Computed values

formula; space group; functional; unit cell volume (hexagonal axes) [Å³]; number of formula units Z
FrBaF3; R3c; DFT (PBEsol); 742.2; 6